Simulation summary

Within r2SCAN, a (21$\bar{3}$0)-oriented WC-type VN surface is found to have a surface energy per unit area of 3.6 J/m².

A random mixed crystal of Mg(V$_{0.75}$Al$_{0.25}$)$_2$O$_4$ (space group I4$_1$/a, No. 88) was studied in HSE06, where its calculated band gap E$_g$ equals 2.9 eV.

NaCl (sodium chloride) was studied in HSE06, where its heat of formation equals -1.9 eV per atom. In experiments on NaCl (Fm-3m), the formation enthalpy is -410 kJ/mol (298 K).

Within r²SCAN + spin-orbit coupling, holes in CuSe2Cl (space group P21/c) (remark: The undoped crystal's own electrons and holes change the coefficient by 10 μV/K or more up to 10¹⁸ per cm³ at 600 K and up to 10¹⁹ at 900 K, and the second set's often at heavier doping and lower temperature too. Those values, of which some even have their sign reversed, hang on the gap, and on giving electrons and holes the same relaxation time. r2SCAN usually makes a gap too narrow) is found to have a peak thermoelectric power factor per relaxation time at room temperature of 11 ×10¹⁰ W/(m K² s), a peak thermoelectric power factor per relaxation time at 600 K of 19 ×10¹⁰ W/(m K² s) and a peak thermoelectric power factor per relaxation time at 900 K of 23 ×10¹⁰ W/(m K² s).

ordered AlAs$_{0.8}$Sb$_{0.2}$ (space group I$\bar{4}$, No. 82) (uniaxially strained by +1.6% along [001]) was studied in r2SCAN (remark: without LO-TO splitting), where its top zone-centre optical mode equals 349 cm^-1.

NiRuTe$_4$ (nickel ruthenium telluride) (space group P2$_1$/c, No. 14) was studied in r2SCAN, where its DOS at E$_F$ equals 0.088 per eV per atom.

The N 1s XPS peak of ordered In$_{0.125}$Al$_{0.875}$N (space group Cm, No. 8) (reference: TiN, in space group 225) was studied in r2SCAN, where its electron binding energy with the valence band edge E$_v$ taken as zero equals 394.92 eV, its binding energy shift ΔE$_B$ equals -2.25 eV, its initial-state contribution to the core-level shift equals -3.65 eV and its screening contribution to the core-level shift equals 1.39 eV.

Within r2SCAN, intermetallic NiGaAl (space group F$\bar{4}$3m, No. 216) is found to have a frequency of the lowest Γ-point optical mode (negative values denote imaginary frequencies) of 209.3 cm^-1, a λ$_{ep}$ of 0.376 and an electron mean free path λ (300 K) of 12.43 nm.

MgV$_5$O$_{10}$ (magnesium vanadium oxide) (space group P1, No. 1) was studied in HSE06, where its calculated smallest valence-to-conduction band separation at the same k-point equals 1.47 eV.

Within r2SCAN, intermetallic Ti$_3$MoAu (space group Cmcm, No. 63) is found to have an intensity reflection coefficient at 450 nm of 59 %, an intensity reflection coefficient at 550 nm of 62 %, an intensity reflection coefficient at 633 nm of 62 % and an intensity reflection coefficient at 650 nm of 62 %.

Within LDA, a (100)-oriented AgZn$_2$BO$_4$ surface (space group I$\bar{4}$2m, No. 121) (9.5 Å slab) is found to have a valence band maximum below the vacuum level of 6.7 eV.

Within r2SCAN, MgRuIrO$_6$ (magnesium ruthenium iridium oxide) (space group P$\bar{3}$1c, No. 163) is found to have a DOS at E$_F$ of 0.41 per eV per atom.